Calculated properties

r²SCAN+rVV10 predicts that bismuth triiodide (No. 162) (at 300 K) has a median free path (heat carriers) of 10 nm, a median speed (heat carriers) of 0.94 km/s and a median lifetime (heat carriers) of 9.6 ps.
r²SCAN+rVV10 predicts that BiCuO2 (P21/m) (at 300 K) has a median free path (heat carriers) of 50 nm, a median speed (heat carriers) of 2.0 km/s and a median lifetime (heat carriers) of 21 ps.
r2SCAN meta-GGA predicts that the indium aluminum nitride InAl₂N₃ (No. 9) (at 300 K) has a median free path (heat carriers) of 500 nm, a median speed (heat carriers) of 4.4 km/s and a median lifetime (heat carriers) of 110 ps.
r²SCAN+U predicts that CaCoC₂O₆ (No. 148) (at 300 K) has a median free path (heat carriers) of 17 nm, a median speed (heat carriers) of 3.5 km/s and a median lifetime (heat carriers) of 4.3 ps.